Simulation summary

PBEsol+DMFT run on CrSi (P213) finished: largest paramagnetic-state d-shell local moment at long times = 0.585 μB, instantaneous d-shell moment (maximum over sites) = 2.020 μB, quasiparticle mass renormalisation = 1.573
G0W0@r2SCAN, with spin-orbit coupling where it matters, at 300 K run on K₆Ti₂O₇ (P2₁/c) finished: DOS mass of electrons mde from G0W0 quasiparticle bands = 0.66 mₑ
perturbation theory (r2SCAN) run on germanium ditelluride (I4̄2d) finished: high-frequency dielectric constant ε∞ used in the AMSET calculation = 10.9
r2SCAN+rVV10 run on cubic Mo₃Ge(100) on top of monoclinic LaVO₄(001) finished: shortest film–substrate distance = 2.04 Å, interface dipole potential = -0.05 eV
r2SCAN meta-GGA run on Cu3Te4 (C2/m) finished: D(EF) with spin-orbit interaction = 0.52 per eV per atom
r2SCAN+rVV10 run on FrCuThTe₃ (Cmcm) finished: per-atom electron population of the occupied Cu(3d) states = 9.8, occupied Cu 3d band center relative to the valence band maximum = -1.84 eV, per-atom electron population of the occupied Th(6d) states = 2.5, per-atom electron population of the occupied Th(5f) states = 0.6, occupied Th 5f band center relative to the valence band maximum = -1.18 eV, per-atom electron population of the occupied Te(5s) states = 1.7
r2SCAN meta-GGA run on Y2Pt3Cu (P63/mmc), Ta substituting for Y, 1 in 12 finished: DOS near EF (about ±0.4 eV) = 0.466 states/eV per atom
r2SCAN with HSE06 band edges run on pseudocubic Si₃P₄ (P4̄3m), Si_P finished: number of unpaired electrons per defect of charge +1 = 0.00, number of unpaired electrons per defect of charge 0 = 1
r2SCAN meta-GGA run on MgZnS2 (Cm) finished: high-frequency dielectric constant = 4.52, phonon contribution to the static permittivity = 2.86, real part of the refractive index = 2.13, birefringence δ = 0.027, sub-gap reflectivity R = 0.130, electronic polarisability = 10.9 Å³ per formula unit
HSE06 hybrid DFT run on Bi₅O₇F (C2/m) finished: calculated Eg = 3.24 eV
r2SCAN+rVV10 shifted to the HSE06 gap run on RbTl2UCl8 (P2/m) finished: refractive index at 589 nm for light polarized at 7° to a = 1.90, n (E ∥ b, λ = 589 nm) = 1.95, index of refraction at 589 nm almost perpendicular to the ab-plane = 2.24
r2SCAN+rVV10 run on P63/mcm Ti5Si3(10-10) on I-43d Bi4Ge3O12(110) (remark: this method failed a lab check: work of separation) finished: work of separation (WoS) = 3.44 J m-2